PBEsol gives cubic Cl2 Zr1 (Fm-3m) a volume of the conventional unit cell (Z = 4) of 240.7 Å³.